r2SCAN gives Bi3W2SbO12 (P1, triclinic) a refractive index with the optical electric field at polar angle 80° from the z-axis and azimuthal angle 108° from the x-axis of 2.335, a refractive index with the optical electric field at polar angle 82° from the z-axis and azimuthal angle −160° from the x-axis of 2.382 and a refractive index with the optical electric field at polar angle 13° from the z-axis and azimuthal angle −31° from the x-axis of 2.410.
r2SCAN predicts that ordered Cd0.8Zn0.2Te (R3m, rhombohedral) has a n (E ⊥ c) of 2.755 and a nc of 2.763.
r²SCAN and r²SCAN+rVV10 predicts that ordered Mg0.5Zn0.5Se (Pmn21, orthorhombic) has a na of 2.295, an index of refraction for b-polarized light of 2.266 and a nc of 2.275.
r2SCAN predicts that magnesium mercury cadmium sulfide (MgHg2CdS4) (I-42m, tetragonal) has a n (E ⊥ c) of 2.513 and a nc of 2.464.
r²SCAN and r²SCAN+rVV10 predicts that SnGe3Se4 (Pm) has a refractive index with the optical electric field at polar angle 53° from the z-axis and azimuthal angle 180° from the x-axis of 3.573, a refractive index with the optical electric field at polar angle 37° from the z-axis and azimuthal angle 0° from the x-axis of 3.670 and an index of refraction for b-polarized light of 3.788.
r²SCAN and r²SCAN+rVV10 predicts that calcium silver tin sulfide (CaAg2SnS4) (I-42m, tetragonal) has a n (E ⊥ c) of 2.383 and a nc of 2.391.
r2SCAN gives Ag2Al2Te3S (C2, monoclinic) a refractive index with the optical electric field at polar angle 88° from the z-axis and azimuthal angle 180° from the x-axis of 2.622, a refractive index with the optical electric field at polar angle 2° from the z-axis and azimuthal angle 0° from the x-axis of 2.685 and an index of refraction for b-polarized light of 2.687.
r²SCAN and r²SCAN+rVV10 gives ordered Mg0.5Zn0.5Te (Cm, monoclinic) a refractive index with the optical electric field at polar angle 10° from the z-axis and azimuthal angle 180° from the x-axis of 2.464, an index of refraction for b-polarized light of 2.499 and a refractive index with the optical electric field at polar angle 80° from the z-axis and azimuthal angle 0° from the x-axis of 2.517.
r2SCAN predicts that InAlAs2 (R3m) has a n (E ⊥ c) of 3.125 and a nc of 3.146.
r2SCAN predicts that Zn2SiS4 (I-42m, tetragonal) has a n (E ⊥ c) of 2.257 and a nc of 2.277.